DFT results

Within r2SCAN+rVV10 with HSE06 band edges, a Te-on-Zn antisite defect in Zn2HgTe3 [Cc] (Wyck. 4a, frac. coords. 0.0 0.42 0.0) is found to have an unpaired electron number in the q = +2 state of 0.00, an unpaired electron number in the q = +1 state of 1, an unpaired electron number in the q = 0 state of 0.00 and an unpaired electron number in the q = -2 state of 0.00.

A vacant Ge site in CaGe4O9 [C2] (Wyckoff 4c, x = 0.22, y = 0.29, z = 0.32) was studied in r2SCAN with HSE06 band edges (remark: further charges may be stable), where its unpaired electron number in the q = +4 state equals 0.00, its unpaired electron number in the q = +3 state equals 1, its unpaired electron number in the q = +2 state equals 0.00, its unpaired electron number in the q = 0 state equals 0.00, its unpaired electron number in the q = -1 state equals 1 and its unpaired electron number in the q = -2 state equals 0.00.